First-principles data

When trigonal YAlTe in P3̄m1, No. 164 is calculated with r2SCAN+rVV10, the net magnetization is 0.00 Bohr magnetons per atom.
We ran DFT-r2SCAN on tetragonal Y₃Pd₁₃Sb₂ in P4/mmm, No. 123 and found that its net magnetization is 0.00 Bohr magnetons per atom.
We ran DFT-r2SCAN on GaO(OH) in R3m and found that its net magnetization is 0.00 Bohr magnetons per atom.
We ran DFT-PBE on Cs3NaPb4 in Cmcm and found that its net magnetization is 0.00 Bohr magnetons per atom.